DFT results

crystal; symmetry; method; result
K-struvite (KMgPO4·6H2O); -; r2SCAN+rVV10; "K 3p PDOS per atom integrated over occupied states 6.0; occupied K 3p band centre relative to the VBM -11.38 eV; H 1s PDOS per atom integrated over occupied states 0.4; occupied H 1s band centre relative to the VBM -6.67 eV; P 3p PDOS per atom integrated over occupied states 1.1; occupied P 3p band centre relative to the VBM -4.27 eV"
Ba5Os2O9Br2; P63/mmc; r²SCAN; "Ba 5p PDOS per atom integrated over occupied states 5.9; occupied Ba 5p band centre relative to the VBM -12.28 eV; Os 5d PDOS per atom integrated over occupied states 5.3; occupied Os 5d band centre relative to the VBM -4.51 eV; O 2p PDOS per atom integrated over occupied states 5.0; occupied O 2p band centre relative to the VBM -3.40 eV"
Cs2PdBr3F; Amm2; r2SCAN+rVV10; "Cs 5p PDOS per atom integrated over occupied states 6.0; occupied Cs 5p band centre relative to the VBM -6.97 eV; Pd 4d PDOS per atom integrated over occupied states 8.8; occupied Pd 4d band centre relative to the VBM -1.40 eV; Br 4p PDOS per atom integrated over occupied states 5.5; occupied Br 4p band centre relative to the VBM -1.78 eV"
Sr2ScReO6; P2_1/c; r²SCAN; "Sc 3d PDOS per atom integrated over occupied states 1.3; occupied Sc 3d band centre relative to the VBM -4.93 eV; Re 5d PDOS per atom integrated over occupied states 4.3; occupied Re 5d band centre relative to the VBM -5.10 eV; O 2p PDOS per atom integrated over occupied states 5.1; occupied O 2p band centre relative to the VBM -4.54 eV"
Zr2FeIn; P4/mmm; r²SCAN; "In 5p PDOS per atom integrated over occupied states 2.4; indium 5p band centre (filled states only, Fermi level at zero) -2.72 eV"
RbK5Te3; C2/c; r2SCAN+rVV10; "Te 5p PDOS per atom integrated over occupied states 5.4; occupied Te 5p band centre relative to the VBM -0.25 eV"
Ca2ScPt3Ge4; P-4m2; r²SCAN; "Sc 3d PDOS per atom integrated over occupied states 1.9; scandium 3d band centre (filled states only, Fermi level at zero) -1.87 eV; Pt 5d PDOS per atom integrated over occupied states 9.0; platinum 5d band centre (filled states only, Fermi level at zero) -3.75 eV; Ge 4s PDOS per atom integrated over occupied states 1.5; germanium 4s band centre (filled states only, Fermi level at zero) -8.75 eV"
Ce2AmN3; Immm; r²SCAN; "Am 5f PDOS per atom integrated over occupied states 6.4; americium 5f band centre (filled states only, Fermi level at zero) -0.83 eV; N 2p PDOS per atom integrated over occupied states 3.9; nitrogen 2p band centre (filled states only, Fermi level at zero) -2.89 eV"
Hf2Zr4Al3N3; C2/c; r²SCAN; "N 2p PDOS per atom integrated over occupied states 4.0; nitrogen 2p band centre (filled states only, Fermi level at zero) -5.42 eV"
Cs6HCl2F3; C2/m; r2SCAN+rVV10; "F 2p PDOS per atom integrated over occupied states 5.9; occupied F 2p band centre relative to the VBM -3.06 eV"
TiPd6In5; Cmmm; r²SCAN; "In 5p PDOS per atom integrated over occupied states 2.2; indium 5p band centre (filled states only, Fermi level at zero) -3.73 eV"
C32H30N6O6V2; P-1; r2SCAN+rVV10; "C 2p PDOS per atom integrated over occupied states 2.7; occupied C 2p band centre relative to the VBM -5.75 eV; O 2p PDOS per atom integrated over occupied states 4.7; occupied O 2p band centre relative to the VBM -3.01 eV"